IrGdI₆ (C2) by r2SCAN+rVV10 -> hole eff. mass (in-plane) 2.6 m₀, hole DOS effective mass 2.3 m₀, valence-band effective DOS at 300 K 9e+19 per cm³, spacing between the uppermost valence band and the next one of like spin 0.23 eV, E_VBM − E_VBM(opposite spin) 0.03 eV